Computed values

Formula & Space group & Functional & Density ρ [g/cm³] & Decomposition energy ΔE$_{d}$ (compound minus competing phases) [meV atom⁻¹] & DOS(E$_{F}$) [per eV per atom] \\
\hline
ZrTiAsH & P4/nmm, tetragonal & DFT-r2SCAN & 6.36 & 124 & 0.55 \\